* amorphous Hf74Ti26 oxide: r2SCAN+rVV10 (remark: a learned potential made the glass) electronic dielectric constant 4.75, static dielectric constant 22.2
* amorphous Hf54Si25Al21 oxynitride with 30% N: r2SCAN+rVV10 (remark: a learned potential made the glass) electronic dielectric constant 4.34, static dielectric constant 16.3
* amorphous Si56Al30P14 oxide: r2SCAN+rVV10 (remark: a learned potential made the glass) electronic dielectric constant 2.23, static dielectric constant 4.41
* amorphous aluminum titanium oxide (Ti/(Al+Ti) = 0.22): r2SCAN+rVV10 (remark: a learned potential made the glass) electronic dielectric constant 3.41, static dielectric constant 12.3
* amorphous In55Zn35Al10 oxide: r2SCAN+rVV10 (remark: a learned potential made the glass) electronic dielectric constant 4.29, static dielectric constant 14.8
* a-In-Sn-Zn-O (cation ratio In:Sn:Zn = 37:36:27): r2SCAN+rVV10 (remark: a learned potential made the glass) electronic dielectric constant 4.40, static dielectric constant 15.1
* a-Zr-Si-O-N (cation ratio Zr:Si = 51:49, N/(N+O) = 0.33): r2SCAN+rVV10 (remark: a learned potential made the glass) electronic dielectric constant 4.40, static dielectric constant 16.2
* a-AlSiPLiO$_x$ (Al:Si:P:Li = 47:29:15:9): r2SCAN+rVV10 (remark: a learned potential made the glass) electronic dielectric constant 2.44, static dielectric constant 6.19